Simulation summary

r2SCAN+D3(BJ) predicts that Al₃GaTe₂Se₂ (Cm) has a hole effective mass mh* harmonically averaged over directions of 0.367 m_e.